First-principles data

Within r2SCAN, Ta3W2Si3C (P63/mcm) is found to have a conventional cell volume (18 atoms) of 250.6 Å³.

CuCAsS (R3m) was studied in r2SCAN, where its conventional cell volume (hexagonal axes, Z = 3) equals 247.6 Å³.

elpasolite Rb2KGaF6 (Fm-3m) was studied in r2SCAN, where its conventional cell volume equals 679.2 Å³, its number of formula units Z equals 4 and its volume per atom equals 16.98 Å³.

NaInTa(PO4)3 (R3c) was studied in r2SCAN, where its conventional cell volume (hexagonal axes, 108 atoms) equals 1480 Å³.

Tl2SnTeS2 (Cmcm) was studied in r2SCAN+rVV10, where its conventional cell volume equals 716.6 Å³ and its number of atoms in the cell equals 24.

Within PBEsol, copper indium ditelluride (CuInTe2) (R-3m) is found to have a conventional cell volume (hexagonal axes, Z = 3) of 287.3 Å³.

B1 gallium monophosphide was studied in SevenNet-l3i5 (machine-learned potential), where its conventional cell volume (8 atoms) equals 132.9 Å³ and its volume per atom equals 16.61 Å³.

Within r2SCAN, BaRuO4 (P21/c) is found to have a conventional cell volume (Z = 4) of 413.8 Å³.

Ir2Cd3 (P-3m1) was studied in vdW-DF-C09, where its conventional cell volume (Z = 1) equals 95.12 Å³ and its volume per atom equals 19.02 Å³.

Within rev-vdW-DF2, germanium(II) fluoride (GeF2) (P212121) is found to have a conventional cell volume (Z = 4) of 194.6 Å³.

Within PBE+D3(BJ), B4N3Sb (P-6m2) is found to have a conventional cell volume of 102.1 Å³ and a number of atoms in the cell of 8.

Within OFR2, CaCu2Zn2 (I4/mmm) is found to have a conventional cell volume (10 atoms) of 168.5 Å³.

L10 PdPt (P4/mmm) was studied in EAM (force field), where its conventional cell volume equals 29.49 Å³ and its number of formula units Z equals 1.

tungsten mononitride (WN) (Cm) was studied in PET-OMat-S (machine-learned potential), where its conventional cell volume (Z = 4) equals 89.01 Å³.

Ta2CoNiGe2 (Pmn21) was studied in r2SCAN, where its conventional cell volume (12 atoms) equals 167.2 Å³.

Within PET-MAD-S 1.6 (machine-learned potential), K3Mg2F7 (I4/mmm) is found to have a conventional cell volume (24 atoms) of 330.9 Å³.